DFT results

W2AgCuAl8 (space group P312) was studied in r2SCAN+SOC, where its N(E) within ~0.4 eV of E_F equals 0.464 states/eV per atom.
(C6H6O2)(C10H2N4) (space group P-1) was studied in r2SCAN+rVV10, where its minimum H–O interatomic distance equals 0.98 Å, its minimum C–H interatomic distance equals 1.08 Å, its minimum C–N interatomic distance equals 1.15 Å, its minimum C–O interatomic distance equals 1.36 Å and its shortest C–C distance equals 1.39 Å.
SrMg2Ni9 (space group R-3m) was studied in r2SCAN+SOC, where its magnetocrystalline anisotropy constant equals 0.28 MJ/m³, its E_MAE equals 0.031 meV per magnetic atom, its anisotropy field B_a equals 2.5 T, its magnetic hardness parameter √(K/(μ₀M_s²)) equals 2.15, its upper bound on (BH)_max equals 15 kJ/m³ and its total spin magnetisation (μ₀M_spin) equals 0.27 T.
Within DFT (r2SCAN), GdWN3 (space group P21/m) is found to have a mean Bader charge on gadolinium atoms of 2.05 e, a mean Bader charge on tungsten atoms of 2.55 e and a mean Bader charge on nitrogen atoms of -1.53 e.
Rb2GeBr2Cl4 (space group I4/mmm) was studied in r2SCAN+rVV10, where its hole effective mass in the ab plane equals 2.3 m_e and its m_h* (∥ c) equals 0.94 m_e.
Within PET-OMat-S (machine-learned potential), Cu2In4SbPSe4 (space group C222) (at the lattice parameters of Cu2In4SbPTe4) is found to have a softest optical mode frequency at q = 0 (negative if unstable) of 29.88 1/cm.
melt-quenched amorphous Ge20Se48S32 was studied in r2SCAN with HSE06's shift (remark: a learned potential made the glass; this method failed a lab check: Tauc gap, between like materials), where its calculated E_Tauc equals 1.798 eV.
Within PET-OMat-S+D3(BJ) (machine-learned potential), AgMnAlTe3 (space group Cm) (remark: not the ground state) is found to have a bulk modulus B_0 of 47 GPa.